DFT results

Crystal	Symmetry	Method	Remark	Lattice thermal conductivity in its worst direction at 300 K by the Boltzmann equation in r2SCAN+U [W/(m K)]	Ratio of the lattice thermal conductivity in r2SCAN+U with dispersion forces at 300 K in the best direction to that in the worst	Mean lattice thermal conductivity at 300 K by the Boltzmann equation in r2SCAN+U [W/(m K)]
AlCrCl6	C2	Boltzmann equation in r2SCAN+U+rVV10	without scattering by spins	1.17	8.83	7.20